Calculations on an O vacancy in a-O62.5Al25Si12.5 (site-averaged) with hybrid DFT (HSE06) (remark: this method missed its lab check; a learned potential made the glass; HSE06 spreads holes too much in silica; only 2 of 6 sites gave a value) yield a vertical (Franck–Condon) +2 → +1 transition level above the VBM of 5.26 eV and an unrelaxed charge transition level, energy below E_CBM, +2 → +1 in the +2 geometry of 0.49 eV. Calculations on holes in ZrHfSr2O6 (Fm-3m) with r2SCAN with spin–orbit coupling yield a Seebeck coefficient S at T = 900 K and doping concentration 1e+18 cm⁻³ of 855 μV K⁻¹, a Seebeck coefficient S at T = 900 K and doping concentration 1e+19 cm⁻³ of 657 μV K⁻¹, a Seebeck coefficient S at T = 900 K and doping concentration 1e+20 cm⁻³ of 458 μV K⁻¹ and a Seebeck coefficient S at T = 900 K and doping concentration 1e+21 cm⁻³ of 262 μV K⁻¹. Calculations on chalcopyrite ZnSiP2 (I-42d) (-1.6% biaxial strain in the (001) plane) with DFT (LDA) yield a directionally averaged hole effective mass (harmonic mean) of 0.273 m0. As measured, unstrained ZnSiP2 (I-42d) has a hole mass of 0.4 m_e (300 K, Hall effect). Calculations on TaScP2 (P4/mmm) with AM05 yield a DOS within ~0.2 eV of EF of 0.490 states/eV per atom and a ⟨vF⟩ of 6.783 10⁵ m/s. With DFT (r2SCAN), we obtain for Sr2Ag12In5 (R-3m) a dNN(In–In) of 2.82 Å, a dNN(Ag–Ag) of 2.83 Å, a closest Ag–In contact distance of 2.84 Å and a closest Sr–Ag contact distance of 3.44 Å. Calculations on ye'elimite (Ca4Al6O16S) (I-43m) with r2SCAN with spin–orbit coupling yield a valence-band split-off energy of 0.014 eV, a valence-band spin splitting of 0.00 meV and a conduction-band spin splitting of 0.00 meV. Calculations on Hf3ZrO8 (P1) with DFT (r2SCAN) (remark: signs depend on the cell's orientation) yield a piezoelectric stress coefficient e31 of -0.02 C/m², a piezoelectric stress coefficient e32 of -0.05 C/m², a piezoelectric stress coefficient e33 of -0.03 C/m², a piezoelectric stress coefficient e34 of -0.29 C/m², a piezoelectric stress coefficient e35 of 0.01 C/m² and a piezoelectric stress coefficient e36 of 0.02 C/m². With HSE06 with spin–orbit coupling, we obtain for conduction electrons in Cd4TeSe3 (P-43m) a largest ratio of power factor to scattering time at 300 K of 1.3 ×10¹⁰ W/(m K² s), a largest ratio of power factor to scattering time at 600 K of 3.5 ×10¹⁰ W/(m K² s) and a largest ratio of power factor to scattering time at 900 K of 6.3 ×10¹⁰ W/(m K² s).